We ran PBEsol on NiMnSi (Cm) and found that its cell volume V is 130.3 Å³ and its number of atoms in the cell is 12.
When Ca3Al4Si2 (P-62m) is calculated with r2SCAN, the volume of the conventional unit cell (Z = 1) is 187.8 Å³ and the volume per atom is 20.87 Å³.
We ran r2SCAN+rVV10 on Ir4ZrS8 (P-3m1) and found that its unit cell volume (Z = 1) is 240.6 Å³ and its volume per atom is 18.51 Å³.
We ran r2SCAN+U on ZnNi(BO3)2 (R-3) and found that its cell volume (hexagonal axes, 30 atoms) is 255.3 Å³.